Calculated properties

| compound | symmetry | theory | remark | result |
|---|---|---|---|---|
| Sr2AuGa | R3m | DFT-PBEsol | - | unit cell volume (hexagonal axes) 407.9 Å³; number of formula units Z 3 |
| Au4Mg3In5 | P-43m | OFR2 | - | unit cell volume (Z = 1) 266.2 Å³ |
| Ni | Fm-3m | DFT-r2SCAN | - | unit cell volume (4 atoms) 42.16 Å³ |
| K2NiF4-type CaNdAlO<sub>4</sub> | I4mm | r²SCAN+rVV10 | - | unit cell volume 163.0 Å³; number of formula units Z 2 |
| MgCdZn2SeS3 | Cm | DFT-HSE06 | - | unit cell volume 363.7 Å³; number of atoms in the cell 16 |
| CaTi2Au3 | P4/mmm | DFT-HSE06 | doubtful | unit cell volume 115.8 Å³; number of atoms in the cell 6 |
| MgSc<sub>2</sub>Se<sub>4</sub> | Cmmm | HSE06+D3 | - | unit cell volume 302.3 Å³; number of formula units Z 2 |
| WICl<sub>2</sub> | C2 | r²SCAN+U+rVV10 | - | unit cell volume 433.8 Å³; number of formula units Z 4 |
| LiCaAlF<sub>6</sub> | P31c | DFT-HSE06 | - | unit cell volume (18 atoms) 222.1 Å³ |
| TaSi2 | I4/mmm | DFT-r2SCAN | - | unit cell volume 87.00 Å³; number of formula units Z 2; volume per atom 14.50 Å³ |
| C<sub>10</sub>H<sub>8</sub>Cl<sub>2</sub>AuI<sub>2</sub>N<sub>2</sub> | P-1 | rVV10 | - | unit cell volume (25 atoms) 345.1 Å³ |
| PtNi<sub>3</sub>TiSi | P3m1 | SevenNet-l3i5 (machine-learned potential) | - | unit cell volume (Z = 2) 153.3 Å³ |
| K<sub>2</sub>LiLuF<sub>6</sub> | Fm-3m | r²SCAN0 | - | unit cell volume (40 atoms) 566.8 Å³; volume per atom 14.17 Å³ |
| BaSrSi<sub>4</sub> | I-4m2 | PET-OMAD-S (machine-learned potential) | - | unit cell volume 280.9 Å³; number of atoms in the cell 12 |
| Tm<sub>2</sub>ZrN<sub>3</sub> | P-3m1 | DFT-r2SCAN | - | unit cell volume 77.88 Å³; number of atoms in the cell 6 |
| Ta<sub>5</sub>Ni<sub>2</sub>Ge<sub>3</sub> | P1 | DFT-r2SCAN | - | unit cell volume 309.0 Å³; number of formula units Z 2 |